Calculated properties

Compound & Symmetry & System & Method & Remark & Result \\
\hline
Pt6AgZn & P4/mmm, No. 123 & - & r2SCAN & - & density of states at the Fermi energy 0.79 per eV per atom \\
Hg2Cd3O4(OH)Cl & C2/m & (001) surface & band alignment in G0W0 (on r²SCAN's bands) & - & surface ionization energy (G0W0) 9.21 eV; surface one-shot GW electron affinity at the most stable facet 6.55 eV \\
Li6Ce2UN6 & P-31m & - & r2SCAN & - & N NQCC (absolute value) 0.361 MHz; highest N NQR frequency 0.328 MHz \\
Sr3Mg4Ga4 & Immm, No. 71 & - & r2SCAN & - & color coordinate L* 74; color coordinate a* 11; b* -4; C* value in CIELAB color space 12 \\
LiAuCm4O8 & Cmmm, No. 65 & - & r2SCAN & - & energy above the convex hull 10 meV per atom; cohesion energy 5.87 eV per atom; density 11.43 g/cm3; total magnetic moment 0.00 μB per formula unit; ΔHf (incl. SOC) -2.797 eV per atom \\
CaSn2F6 & P-1, No. 2 & interstitial H atom & r²SCAN+rVV10 with HSE06 band edges & - & transition level ε(+/-) measured from the VBM 2.52 eV; transition level ε(+/-) measured down from the CBM 1.78 eV \\
BaMgAu2V2O8 & P-3, No. 147 & - & r²SCAN+D3(BJ)-ATM & - & lowest zone-centre optic mode frequency (negative when imaginary) 17.38 cm^-1; direction-averaged optical dielectric constant 5.179; long-wavelength refractive index n∞ averaged over polarisation directions 2.276; extraordinary minus ordinary refractive index -0.149 \\
Mg4CdTe5 & P3m1, No. 156 & - & r²SCAN+rVV10 & - & formation enthalpy -0.93 eV per atom \\
CsAlS2 & C2/c & on the lattice of CsAlSe2 & r2SCAN & doubtful & harmonic mean of the directional hole effective masses 2.601 m₀ \\
Ca2PtRhO6 & C2/m, No. 12 & T = 300 K & r2SCAN & - & median phonon group velocity (heat-carrying modes, minimum-κ direction) 2.4 km/s; median lifetime of heat-carrying phonons along the direction of lowest thermal conductivity 25 ps \\
BaPdGa & P213, No. 198 & - & r2SCAN & - & plasma frequency 3.09 eV; Fermi velocity vF (rms) 4.01 ×10⁵ m/s; ρ0 × λ 22.7 ×10⁻¹⁶ Ω m² \\
LaRuAl4 & Pmma & - & r2SCAN & - & compression modulus 89 GPa \\